Calculated properties

| Formula | Space group | Method | Result |
|---|---|---|---|
| TiSnSr2O6 | Amm2, no. 38 | DFT (LDA) | unit cell volume 246.8 Å³; number of atoms in the cell 20; volume per atom 12.34 Å³ |
| NiZrF6 | R-3 | DFT (r2SCAN) | unit-cell volume (hexagonal axes, Z = 3) 381.0 Å³ |
| wurtzite AlP | P63mc | MACE-MPA-0 (machine-learned potential) | unit cell volume (Z = 2) 83.18 Å³; volume per atom 20.79 Å³ |
| Co2NbZr2 | Immm, no. 71 | DFT (r2SCAN) | volume of the unit cell 168.4 Å³; number of atoms in the cell 10 |
| In6Cu3Co | P3m1, no. 156 | DFT (r2SCAN) | unit cell volume (Z = 1) 185.5 Å³ |
| Mn2CeSi2 | I4/mmm, no. 139 | DFT (r2SCAN) | conventional cell volume (Z = 2) 178.1 Å³ |
| Ta2BaTl2O7 | I4/mmm, no. 139 | DFT (r2SCAN) | conventional cell volume 372.5 Å³; number of atoms in the cell 24 |
| Ru2CuAl6 | C2/m | DFT (PBE) | cell volume 255.7 Å³; number of atoms in the cell 18; volume per atom 14.21 Å³ |